{"formula": "PaGe3", "sg": "Pm-3m", "xc": "PBEsol, quasi-harmonic to first order, at constant pressure, with the electrons' part, if any", "heat capacity at constant pressure at 300 K by PBEsol [J/(mol K)]": 99.6}
{"formula": "Mg2Rh5SiB2", "sg": "P4/mbm, tetragonal", "xc": "PBEsol, quasi-harmonic to first order, at constant pressure, with the electrons' part, if any", "heat capacity at constant pressure at 300 K by PBEsol [J/(mol K)]": 219}
{"formula": "LaYAu", "sg": "Pnma, orthorhombic", "xc": "PBEsol, quasi-harmonic to first order, at constant pressure, with the electrons' part, if any", "heat capacity at constant pressure at 300 K by PBEsol [J/(mol K)]": 77.1}
{"formula": "Hf2Al3", "sg": "Fdd2, orthorhombic", "xc": "PBEsol, quasi-harmonic to first order, at constant pressure, with the electrons' part, if any", "heat capacity at constant pressure at 300 K by PBEsol [J/(mol K)]": 115.5}
{"formula": "ZnPd2AuO6", "sg": "Cmmm", "xc": "PBEsol, quasi-harmonic to first order, at constant pressure", "heat capacity at constant pressure at 300 K by PBEsol [J/(mol K)]": 197}
{"formula": "BaSi2", "sg": "P4332", "xc": "PBEsol, quasi-harmonic to first order, at constant pressure, with the electrons' part, if any", "heat capacity at constant pressure at 300 K by PBEsol [J/(mol K)]": 69.9}
{"formula": "SrNdBi6", "sg": "Fm-3m, cubic", "xc": "PBEsol, quasi-harmonic to first order, at constant pressure", "heat capacity at constant pressure at 300 K by PBEsol [J/(mol K)]": 210.4}
{"formula": "La4Si3", "sg": "I-43d, cubic", "xc": "PBEsol, quasi-harmonic to first order, at constant pressure, with the electrons' part, if any", "heat capacity at constant pressure at 300 K by PBEsol [J/(mol K)]": 170.8}